| formula | space group | functional | result |
|---|---|---|---|
| Zn2MoO4(SeO3) | P21 | optB88-vdW | unit-cell volume (22 atoms) 311.1 Å³ |
| Rb2HgF6 | Fm-3m | AM05 | volume of the unit cell 695.4 Å³; number of atoms in the cell 36 |